DFT results

triclinic cobalt nickel silicide CoNi7Si8 (space group P-1, no. 2); r²SCAN; shear modulus: 92.5 GPa; Young's modulus: 238 GPa; Poisson ratio: 0.29; density: 6.08 g/cm³; hydrostatic bulk modulus: 185 GPa; universal anisotropy index: 2.2
In2GeTe (space group I-42d); LDA; formation energy: -0.1 eV/atom
tetragonal cesium strontium niobium oxide CsSr2Nb3O10 (space group P4/mmm, no. 123); r²SCAN; energy above hull: 0.0 meV/atom; cohesive energy: 6.32 eV/atom; density: 5.17 g/cm³
orthorhombic yttrium uranium plutonium oxide Y2UPuO8 (space group Pmmm, no. 47); r²SCAN; mean electron effective mass: 3.50 m_e
monoclinic cesium magnesium aluminum phosphide CsMgAlP2 (space group C2/m, no. 12), at the lattice parameters of CsCdAlP2; HSE06; calculated band gap: 2.3 eV
monoclinic Sr-Rh-Bi compound SrRhBi (space group P21/c, no. 14); r²SCAN+rVV10; states at the Fermi level: 0.25 per eV per atom
triclinic radium cobalt fluoride RaCoF6 (space group P-1, no. 2); r²SCAN+U; volume: 14 Å³/atom
triclinic copper zinc indium sulfide CuZn3InS5 (space group P1, no. 1), hole carriers; HSE06 + spin-orbit coupling; Seebeck coefficient at 300 K (doping 1e+18 per cm³): 541 μV/K; Seebeck coefficient at 300 K (doping 1e+19 per cm³): 347 μV/K; Seebeck coefficient at 300 K (doping 1e+20 per cm³): 178 μV/K; Seebeck coefficient at 300 K (doping 1e+21 per cm³): 70 μV/K
cubic indium sulfide In5S4 (space group Pa-3, no. 205); r²SCAN+rVV10; energy above hull: 94 meV/atom; cohesive energy: 3.37 eV/atom; density: 4.85 g/cm³
Ga2Te3 (space group Cc), (010) surface; r²SCAN+rVV10; surface ionization energy: 5.1 eV
Y2Ni3 (space group Immm); r²SCAN; mean Bader charge (Y): 1.51 e; mean Bader charge (Ni): -1.00 e
Al2TaC2 (space group C2/m), C2/m order; PET-OMAD-S (machine-learned potential); volume: 12 Å³/atom
monoclinic Pd2AsTe (space group P21/c, no. 14); r²SCAN; plasma frequency: 3.23 eV; rms Fermi velocity: 4.00 ×10⁵ m/s; resistivity times mean free path: 20.3 ×10⁻¹⁶ Ω m²; lowest plasma frequency: 2.48 eV; highest plasma frequency: 4.06 eV; resistivity times mean free path along best axis: 13.9 ×10⁻¹⁶ Ω m²
cubic Na-Pb compound NaPb7 (space group Fm-3m, no. 225); Eliashberg theory (on r²SCAN's linear response, with PBEsol's spin-orbit correction); Sommerfeld coefficient γ in r2SCAN, with any correction for spin-orbit coupling: 29.35 mJ/(mol K²); superconducting temperature by anisotropic Eliashberg theory in r2SCAN, with any correction for spin-orbit coupling: 8.0 K; electron-phonon coupling λ in r2SCAN, with any correction for spin-orbit coupling: 2.02; superconducting temperature by isotropic Eliashberg theory in r2SCAN, with any correction for spin-orbit coupling: 7.9 K; spread of the superconducting gap over the Fermi surface in r2SCAN, with any correction for spin-orbit coupling: 17 %; London penetration depth without defects in r2SCAN, with any correction for spin-orbit coupling: 67 nm
monoclinic Zn5S2SeTe2 (space group C2/m, no. 12); HSE06; volume: 20 Å³/atom
hexagonal La-Co-Cu compound LaCo3Cu2 (space group P6/mmm, no. 191); r²SCAN; mean Bader basin volume (La): 19.8 Å³; mean Bader basin volume (Co): 14.3 Å³; mean Bader basin volume (Cu): 13.3 Å³
tetragonal ytterbium iron aluminum silicide Yb5Fe4Al17Si6 (space group P4/mmm, no. 123); r²SCAN; sizes of spin moments (with spin-orbit coupling, Fe): 0.62 μB
orthorhombic Rb3CsP2Br10 (space group Pmm2, no. 25), external pressure of 1.5 GPa; r²SCAN; hole mass (harmonic mean over directions): 1.499 m_e
antiperovskite SnMn3N (space group Pm-3m, no. 221); r²SCAN; highest mode slope: 9.5 cm-1/GPa; highest mode Gruneisen parameter: 1.76; least Gruneisen parameter of modes from 50 cm-1: 1.37; bulk modulus: 89 GPa
hexagonal InSc4SiC2 (space group P-6m2, no. 187), at the lattice parameters of Sc4InGeC2; r²SCAN; mean distance to the nearest neighbour: 2.485 Å; mean distance from the Si site to its 12 nearest neighbours: 3.131 Å
monoclinic yttrium ruthenium oxide Y5Ru2O12 (space group C2/m, no. 12), (11-2) face, terminated by O over RuO4, from the bulk band edges; HSE06; surface ionization energy: 6.4 eV
trigonal cesium cerium holmium selenide Cs2CeHoSe4 (space group P-3m1, no. 164); r²SCAN+rVV10 (remark: 4f levels left out); energy above hull: 9 meV/atom; density: 5.56 g/cm³; net moment without the 4f moments of Ho: 1 μB per formula unit
PtGe2 (010)/Pt2Te3 (0001) interface; r²SCAN+rVV10; work of separation: 0.82 J/m²; shortest distance across: 2.71 Å; contact potential: 0.09 eV
KZnF3 (100)/orthorhombic perovskite BaTiO3 (100) interface; r²SCAN+rVV10; work of separation: 2.01 J/m²; shortest distance across: 1.98 Å; interface dipole: 2.55 eV
a-W61Si39; r²SCAN (remark: a learned potential made the glass; this method failed its lab check); total thermal conductivity (100 K): 1.70 W/(m K); total thermal conductivity (150 K): 2.40 W/(m K); total thermal conductivity (200 K): 3.09 W/(m K); total thermal conductivity (250 K): 3.77 W/(m K); total thermal conductivity (400 K): 5.82 W/(m K); total thermal conductivity (500 K): 7.19 W/(m K)
triclinic C16H10CdN4O2 (space group P-1, no. 2); HSE06+D3; calculated band gap: 3.5 eV
tetragonal scandium nickel iridium boride ScNiIr2B (space group P4/mmm, no. 123); r²SCAN; permittivity at 633 nm (ε1): 4.6; permittivity at 633 nm (ε2): 28
monoclinic RaAmP2O8 (space group C2/c, no. 15); r²SCAN; other spins edge below the valence band top: 0.46 eV; other spins edge above the conduction band bottom: 2.09 eV
ZrGe (001)/AgGaTe2 (110) interface; r²SCAN+rVV10 (remark: this method failed a lab check: work of separation); work of separation: 1.09 J/m²
MgSiO3 (space group C2/m), +0.8% biaxial strain in the (001) plane; DD-RSH-CAM; calculated band gap: 8.8 eV; vs measured: unstrained MgSiO3 (enstatite, Pbca): band gap 8.8 eV (300 K, normal-incidence specular reflectance)
orthorhombic CsBrF2 (space group Pnnm, no. 58); PBEsol (remark: without LO-TO splitting); highest zone-center phonon frequency: 450 cm-1
U3Pd3Sb4 (space group I-43d); r²SCAN; energy above hull: 0.0 meV/atom; cohesive energy: 4.63 eV/atom; density: 10.79 g/cm³; formation energy with spin-orbit coupling: -0.742 eV/atom